Computed values

Task: estimate the r²SCAN result for La3ZnAl3 (space group No. 12).
Answer: resistivity–mean free path product along the worst axis 44.6 ×10⁻¹⁶ Ω m² and spin polarization P of the electric current 9 %